A complex of a substitutional O impurity at the F site and a substitutional Y impurity at the Ca site (O_{F}–Y_{Ca}) in fluorite CaF2 was studied in DFT-HSE06 (remark: the host may rearrange around O_F–Y_Ca(-2); shallow levels aren't counted), where its lowest stable net charge equals -2 e.

A complex of a substitutional Al impurity at the Hf site and a substitutional F impurity at the O site (Al_{Hf}–F_{O}) in polar orthorhombic HfO2 (Pca2_1, #29) was studied in DFT-HSE06 (remark: shallow levels aren't counted), where its lowest stable net charge equals -2 e.

Within DFT-HSE06, Te on P's site next to interstitial H in zinc-blende GaP (F-43m) (remark: shallow levels aren't counted) is found to have a lowest stable net charge of 0 e.

A complex of an Al vacancy defect and H in an interstitial position (Vac_{Al}–H_{i}) in theta-Al2O3 was studied in DFT-HSE06 (remark: v_Al–H_i(-4) may not be converged; shallow levels aren't counted), where its lowest stable net charge equals -4 e.